Calculated properties

| crystal | space group | system | theory | minimum direct G0W0 band gap (r2SCAN starting point) [eV] | Eg,dir − Eg (G0W0 on r2SCAN) [eV] |
|---|---|---|---|---|---|
| alacranite (As8S9) | P2/c | start: r²SCAN | G0W0@r2SCAN | 2.84 | 0.00 |
| AcS2 | P-1, No. 2 | start: r²SCAN | G0W0@r2SCAN | 2.64 | 0.87 |